| Crystal | Symmetry | Method | Unit cell volume [Å³] | Number of formula units Z |
|---|---|---|---|---|
| As2 Ge1 Rb2 | Ibam | PBEsol | 657.0 | 4 |